Calculated properties

Formula  Space group  System  Theory  Remark  Result  observed
MgLaCuGa  F-43m  neutral Ga vacancy, 32-atom cell  r²SCAN+SOC  -  density of states within about 0.4 eV of the Fermi level 0.443 states/eV per atom  -
C₂₆H₄₈O₁₀Si₁₆ glass (ρ = 2.083 g/cm³)  -  -  r²SCAN+rVV10  a learned potential made the glass  Young's modulus 93.9 GPa; mean bond length 1.754 Å; formation energy -0.493 eV/atom; pressure 7.4 GPa  -
cubic calcium fluoride  -  complex formed by a Ca vacancy defect and a La dopant on a Ca site (v_Ca–La_Ca)  HSE06  -  net spin moment (charge 0) 1 μB; net spin moment (charge -1) 0 μB  -
Y₂NiPtGa₄  No. 38  -  r2SCAN  -  electrons per atom (filled shells, Y 4d) 2.1; band centre from the Fermi level (filled shells, Y 4d) -2.60 eV; electrons per atom (filled shells, Ni 3d) 8.8; band centre from the Fermi level (filled shells, Ni 3d) -1.81 eV; electrons per atom (filled shells, Pt 5d) 8.9; band centre from the Fermi level (filled shells, Pt 5d) -3.87 eV  -
two-layer pseudowollastonite (calcium metasilicate)  -  neutral O vacancy defect (v_O), site 8f at 0.11 0.31 0.75, O-rich  r2SCAN  -  defect formation energy 5.59 eV  -
LuCuO2  R-3m  -  r²SCAN+D3(BJ)-ATM  -  volume 14.4 Å³/atom  -
Ca₃PbBr₆Cl₂  No. 12  -  r²SCAN+rVV10  -  electron density of states mass 1.4 m_e; effective density of conduction states at 300 K 4.1e+19 per cm³; distance to the next conduction band 0.35 eV; hole mass 1.7 m_e; hole density of states mass 2.5 m_e; effective density of valence states at 300 K 1e+20 per cm³  -
In₂AlBSb₄(010)  No. 8  10.7 Å film  r2SCAN  -  mean distance to the nearest neighbour 2.508 Å; distance between the film's outermost nuclei 9.770 Å; shortest distance between two atoms 2.256 Å  -
SrLaZnRuO₆  No. 7  -  r2SCAN  -  energy of formation -2.39 eV/atom  -
PtS2  R-3m  -  r²SCAN+rVV10  -  computed least direct gap slope with log volume 3.17 eV; hydrostatic bulk modulus 22.6 GPa  -
EuFeOSe  No. 129  -  r2SCAN  -  reflectance (450 nm) 15 %; reflectance (550 nm) 24 %; reflectance (633 nm) 32 %; reflectance (650 nm) 31 %  -
V₅RuGa₂  No. 115  -  r2SCAN  -  absorption of a small sphere in water (400 to 700 nm) 11 μm²/μm³; absorption of a small sphere in water (700 to 1350 nm) 3.4 μm²/μm³  -
CaNiSi₂(001)  No. 63  3.9 Å film  PBEsol+DMFT  -  largest lasting moment of a d shell in the paramagnet 0.067 μB; largest instantaneous moment of a d shell 0.960 μB; mass enhancement of the quasiparticles 1.113  -
Y₃VO₆  No. 148  -  HSE06  -  sizes of the largest moments within atomic spheres (V) 1.60 μB  -
half-Heusler HfNiSn  F-43m  -  r2SCAN  -  shear modulus 86 GPa; Young's modulus 215 GPa  shear modulus = 65.9 GPa (half-Heusler, isotropic polycrystal, printed as c44, RUS), Young's modulus = 161.1 GPa (half-Heusler, polycrystal, RUS)
Co4PtRh3  R3m  -  PBEsol  -  energy of formation 0.07 eV/atom  -